Formula; Space group; Functional; Result
Ge3SiC4; Cm; MACE-MPA-0 (machine-learned potential); "cell volume V 197.8 Å³; number of formula units Z 2"
tetragonal ZnF2; -; DFT (PBE); cell volume (6 atoms) 73.01 Å³